Task: estimate the r2SCAN result for Co2MnSe4 [Fd-3m, no. 227].
Answer: Pugh ratio (K/G) 2.19, longitudinal acoustic velocity 4.75 km/s, shear wave velocity 2.53 km/s, average elastic wave velocity v_m 2.83 km/s, T_D 317 K and minimum lattice thermal conductivity 0.77 W/m-K

Q: What does PET-OMAD-S (machine-learned potential) give for In2Ga2P3As [R3m, no. 160]?
A: The average volume per atom is 23 Å³ per atom.

Q: What does HSE06 give for Li2MgSiTe4 [I-4, no. 82]?
A: The theoretical direct gap E_g^dir is 2.65 eV.

Q: What does r2SCAN give for SrMgPt2In [I-4m2, no. 119]?
A: The Bader partial charge averaged over Sr sites is 1.44 e, the Bader partial charge averaged over Mg sites is 1.56 e, the Bader partial charge averaged over Pt sites is -1.65 e and the Bader partial charge averaged over In sites is 0.29 e.

Q: What does r2SCAN give for Y4NiIr3 [Pmmm, no. 47]?
A: The per-atom electron population of the occupied Y(4d) states is 2.1, the normalized first moment of the occupied Y 4d projected density of states about E_F is -2.69 eV, the per-atom electron population of the occupied Ni(3d) states is 8.9, the normalized first moment of the occupied Ni 3d projected density of states about E_F is -1.64 eV, the per-atom electron population of the occupied Ir(5d) states is 8.1 and the normalized first moment of the occupied Ir 5d projected density of states about E_F is -2.56 eV.

Task: estimate the r2SCAN result for bismuth(III) selenite [P21/c, no. 14].
Answer: ΔE(VB1–VB2) 0.00 eV

Q: What does HSE06 give for Mg2HgN2 [C2/m, no. 12]?
A: The theoretical E_g is 2.1 eV.

Q: What does r2SCAN give for ScRhPtIn [I-4m2]?
A: The per-atom electron population of the occupied In(5s) states is 1.2, the normalized first moment of the occupied In 5s projected density of states about E_F is -6.68 eV, the per-atom electron population of the occupied In(5p) states is 2.3 and the normalized first moment of the occupied In 5p projected density of states about E_F is -3.65 eV.